Computed values

r²SCAN predicts that orthorhombic Ir$_{3}$Mn$_{2}$Ti (Cmmm, #65) has an E_above_hull of 21 meV/atom, a cohesive energy of 6.07 eV per atom, a D(E$_{F}$) of 0.35 per eV per atom, an unrenormalised electronic heat capacity coefficient of 4.86 mJ/(mol K²), a theoretical density of 14.15 g/cc and an E$_{form}$ (SOC) of -0.641 eV per atom.